Computed values

| compound | space group | functional | remark | result |
|---|---|---|---|---|
| B10La9Pt26 | I4/mmm, No. 139 | r²SCAN | - | magnetic moment 0.00 μB/formula unit |
| N4NaTaW2 | P6_3/mmc, No. 194 | r²SCAN+rVV10 | - | total spin moment 0.00 μB per formula unit |
| MnNi2 | I4/mmm, No. 139 | WC | other calculations of this phase find no net moment | net moment per formula unit 4.33 μB |
| Fe4PdZr | F-43m, No. 216 | r²SCAN | - | magnetic moment 9.61 μB/formula unit |